Y3NdCe2N6 (space group C2/m, #12) by r2SCAN -> M_tot (excl. Nd 4f) 0.00 μB per formula unit